{"formula": "Mg₂Zn₃Al", "sg": "R3̄m", "xc": "DFT-PBEsol", "density of states within about 0.2 eV of the Fermi level [states/eV per atom]": 0.320, "shear modulus (Hill average) [GPa]": 22.70, "Young's modulus (Hill average) [GPa]": 61.28, "elastic constant C11 [GPa]": 103.2, "elastic constant C12 [GPa]": 54.68, "elastic constant C13 [GPa]": 47.80}
{"formula": "MoIr₇", "sg": "P6̄m2", "xc": "HSE12s", "density of states within about 0.2 eV of the Fermi level [states/eV per atom]": 0.690}
{"formula": "FeSi2", "sg": "Fm-3m", "case": "+1.2% biaxial strain in the (001) plane", "xc": "GW (G0W0@PBEsol)", "density of states within about 0.2 eV of the Fermi level [states/eV per atom]": 0.909, "mean Fermi velocity [10⁵ m/s]": 3.992}
{"formula": "TaAu6Al", "sg": "P4/mmm", "xc": "r2SCAN+D3(BJ)", "density of states within about 0.2 eV of the Fermi level [states/eV per atom]": 0.295}